First-principles data

compound & space group & system & method & remark & result & expt. \\
\hline
InGeTe3 & P-31m & Sb on Te's site & r²SCAN+rVV10 with HSE06 band edges & further charges may be stable & charge-state transition level (3+/+) referenced to the VBM 0.17 eV; charge-state transition level (3+/+) under the CBM 0.88 eV; charge-state transition level (+/-) referenced to the VBM 0.46 eV; charge-state transition level (+/-) under the CBM 0.60 eV & - \\
Sc4AgAl3 & Pmmm & - & DFT-r2SCAN & - & enthalpy of formation -0.44 eV atom⁻¹ & - \\
Ta3Ni4Si4 & Immm & - & DFT-r2SCAN & - & bare conduction-electron plasma energy E_p 3.22 eV; lowest principal unscreened plasma frequency 2.74 eV; lowest bulk plasmon energy 20.96 eV; solar absorptance of an opaque sample 49 %; luminous transmittance T_lum for a 10 nm thin film 24 %; spectral extent of optical hyperbolicity 0.00 eV & - \\
K2NpW3O12 & R-3m & - & r²SCAN+U & - & electric field gradient (EFG) V_zz at potassium nuclei 0.55 ×10²¹ V/m²; η_Q(K) 0.00; unsigned quadrupole coupling constant (QCC) of K 0.802 MHz; maximum potassium nuclear quadrupole resonance (NQR) frequency 0.401 MHz; electric field gradient (EFG) V_zz at tungsten nuclei -21.7 ×10²¹ V/m²; η_Q(W) 0.63 & - \\
Ca8Pd2Bi & C2/m & - & DFT-r2SCAN & - & L* (CIELAB colour) 75; CIE a* 7; color parameter b* 7; chroma C* 9 & - \\
Na2PdSe2 & Cmc2_1 & (010) facet & r²SCAN+rVV10 & - & surface energy σ 0.62 J/m² & - \\
BaYTl2 & Amm2 & spin polarization neglected & DFT-r2SCAN & - & atomic volume 35.2 Å3/atom & - \\
Na2BeGeS4 & I-4 & - & r²SCANh & - & theoretical band gap 3.98 eV & - \\
Cs2MnSn3O8 & R3m & - & r²SCAN+U & - & maximum sphere-projected spin moment 4.20 μ_B & - \\
scotlandite (lead sulfite) & - & - & DFT-r2SCAN & - & G 24.9 GPa; elastic modulus (E) 65.7 GPa; Poisson's ratio ν 0.32; calculated density 6.47 g/cc; incompressibility K 58.7 GPa; elastic anisotropy index Aᵁ 0.69 & density = 6.37 g/cm³ (scotlandite, monoclinic, directly measured) \\
Hf3Fe8Ge & R3m & - & DFT-r2SCAN & - & enthalpy of formation -0.18 eV atom⁻¹ & - \\
NaSbS3 & Cmc2_1 & - & rVV10 & - & enthalpy of formation -0.46 eV atom⁻¹ & - \\
tetragonal yttrium tantalate & I4_1/a & Y self-interstitial & r²SCAN with HSE06 band edges & further charges may be stable & charge-state transition level (3+/2+) referenced to the VBM 3.98 eV; charge-state transition level (3+/2+) under the CBM 2.07 eV; charge-state transition level (2+/+) referenced to the VBM 4.24 eV; charge-state transition level (2+/+) under the CBM 1.81 eV & - \\
Ca3MgO4 & Cmmm & Li substitutional on Ca, crystallographic site 2a located at 0, 0, 0 & r²SCAN with HSE06 band edges & - & zero-phonon energy for electron capture at a centre of charge 0 4.84 eV; relaxation energy for electron capture in charge state 0 1.03 eV; avg. phonon energy (e⁻ capture at q = 0) 54 meV; lower bound to the Huang-Rhys S factor for electron capture at a centre in charge state 0 18.9; classical energy barrier to non-radiative electron capture by the defect in charge state 0 3.52 eV; PL band maximum ħω_max for radiative capture of a CBM electron in charge state 0 3.81 eV & - \\
KSmS2(10-14) (R-3m)/BaSnO3(110) (Pm-3m) heterojunction & - & - & r²SCAN+rVV10 with HSE06 band edges & 4f levels left out & valence band lineup (KSmS2 measured from BaSnO3) 2.26 eV; conduction band lineup (KSmS2 measured from BaSnO3) 2.76 eV & - \\
cubic strontium nickelate & - & - & DFT-HSE06 & - & largest sphere-integrated Ni moment magnitude 1.05 μ_B; largest sphere-integrated O moment magnitude 0.37 μ_B & - \\
LiBa3US6 & R-3c & - & r²SCAN+rVV10 shifted to the HSE06 gap & - & real part of the refractive index at 589 nm with the electric field perpendicular to c 2.37; c-axis refractive index at 589 nm 2.36 & - \\
NaMoO2 & R-3m & - & DFT-PBEsol & without LO-TO splitting & highest Γ-point phonon frequency 632 cm⁻¹ & - \\
CuZnS2 & R3m & compare: mixture & RPBE & - & bandgap computed using the RPBE functional 0.00 eV & - \\
BiNi2ScO6 & R3 & - & r²SCAN+U & - & unsigned quadrupole coupling constant (QCC) of Sc 9.34 MHz; maximum scandium nuclear quadrupole resonance (NQR) frequency 2.00 MHz & - \\
Mg2AlTaO6 & Fm-3m & - & GW (G₀W₀@r²SCAN) & - & theoretical min. direct gap 3.352 eV & - \\
Na2ScInSi4O12 & C2 & - & DFT-HSE06 & - & theoretical direct band gap 6.35 eV; theoretical E_g^SOC 6.33 eV & - \\
CsWO2F3 & Imma & - & DFT-r2SCAN & - & E_hull 4 meV per atom; cohesive energy per atom 5.24 eV atom⁻¹; calculated density 5.19 g/cc; ΔE_f with SOC -2.803 eV atom⁻¹ & - \\
YRuRh2B & P4/mmm & - & DFT-r2SCAN & - & ε_1 at 633 nm 11; ε_2 at 633 nm 18 & - \\